When Sn4Ru4Sr3 (I-43m) is calculated with DFT (r2SCAN), the formation energy is -0.38 eV/atom. We ran HSE06 + spin-orbit coupling on α-SnO (P4/nmm) and found that its undoped conductivity over relaxation time (300 K) is 0.017 ×10¹⁸ per Ω m s, its undoped conductivity over relaxation time (600 K) is 0.55 ×10¹⁸ per Ω m s and its undoped conductivity over relaxation time (900 K) is 2.1 ×10¹⁸ per Ω m s. We ran r2SCAN with HSE06 band edges on N on O's site in corundum-type In2O3 (R-3c) and found that its transition level above valence band (+3/+2) is 1.11 eV, its transition level below conduction band (+3/+2) is 1.62 eV, its transition level above valence band (0/-1) is 2.25 eV and its transition level below conduction band (0/-1) is 0.49 eV. We ran r2SCAN+D3(BJ) on Cd2AsI (I-42d) and found that its hole mass (harmonic mean over directions) is 0.643 m_e. We ran DFT (r2SCAN) on Zn6CuPd3 (P21/m) and found that its mean Bader charge (Pd) is -0.55 e, its mean Bader charge (Cu) is -0.12 e and its mean Bader charge (Zn) is 0.30 e. When a neutral Se vacancy in CdZn3S3Se (P3m1) (32-atom cell) is calculated with PBE0@PBE, the calculated widest gap near the Fermi level is 3.070 eV and the calculated gap between filled and empty levels is 3.070 eV. We ran DFT (r2SCAN) on ScCu2Ge2 (I4/mmm) and found that its states at the Fermi level per eV per atom of its element (Sc 3d) is 0.48, its states at the Fermi level per eV per atom of its element (Cu 3d) is 0.063, its states at the Fermi level per eV per atom of its element (Ge 4s) is 0.012 and its states at the Fermi level per eV per atom of its element (Ge 4p) is 0.16. We ran r2SCAN+rVV10 shifted to the HSE06 gap on MgRa2As2 (Ibam) and found that its calculated onset above band gap is 0.11 eV, its onset of direct absorption at 10 per μm is 2.28 eV, its direct absorption at 589 nm is 4.7 per μm and its efficiency of an ideal solar cell 0.5 μm thick by direct absorption is 28.5 %. When ZnAg2Mg6 (P-3m1) is calculated with DFT (r2SCAN), the shear modulus is 24.0 GPa, the Young's modulus is 62.8 GPa, the Poisson ratio is 0.31, the density is 4.12 g/cm³, the hydrostatic bulk modulus is 54.3 GPa and the universal anisotropy index is 4.9. We ran DFT (r2SCAN) on VGaCa2O6 (P21/c) and found that its energy above hull is 65 meV/atom, its cohesive energy is 5.67 eV/atom and its density is 4.62 g/cm³. When a neutral O vacancy (site 1 of 2) in Ti2Sr2O5 (P4/mmm) (36-atom supercell) is calculated with HISS+SOC, the density of states within about 0.4 eV of the Fermi level is 0.165 states/eV per atom. We ran DFT (r2SCAN) on NpCu2K2S4 (C2/m) and found that its site moments (Cu) is -0.05 μB and its site moments (Np) is 3.00 μB. We ran hybrid DFT (HSE06) on Rb2S2 (rubidium disulfide) (P-62m) and found that its electronic permittivity is 2.92, its refractive index is 1.71, its birefringence is 0.163, its reflectance below the gap is 0.068 and its electronic polarisability is 12.6 Å³ per formula unit. We ran DFT (r2SCAN) on Pt2Te (P63/mmc) and found that its resistivity rise at 300 K is 0.35 % per K, its resistivity at 77 K is 3.0 μΩ cm, its resistivity of 8nm wire along best of three axes at 300 K is 22 μΩ cm, its current weighted mean free path at 300 K is 7.7 nm, its Drude lifetime at 300 K is 8.3 fs and its electronic thermal conductivity by Wiedemann Franz at 300 K is 48 W/(m K). We ran r2SCAN+rVV10 on C12H12NO2P (P21) and found that its electrons per atom (filled shells, O 2p) is 4.8, its band centre from the valence band top (filled shells, O 2p) is -2.96 eV, its electrons per atom (filled shells, N 2p) is 3.7 and its band centre from the valence band top (filled shells, N 2p) is -4.17 eV. We ran DFT (r2SCAN) on Ti4AuIn (Cmmm) and found that its plasma frequency is 3.23 eV, its rms Fermi velocity is 3.35 ×10⁵ m/s, its resistivity times mean free path is 17.6 ×10⁻¹⁶ Ω m², its lowest plasma frequency is 3.15 eV, its highest plasma frequency is 3.32 eV and its resistivity times mean free path along best axis is 15.5 ×10⁻¹⁶ Ω m².